Simulation summary

According to DFT-r2SCAN, HfSbTe [P4/nmm] has a total magnetic moment of 0.00 μB per formula unit.